DFT results

Compound  Space group  Method  Phonon cutoff energy [meV]
La$_8$AsSe$_3$S$_4$  R-3m, #166  r²SCAN  33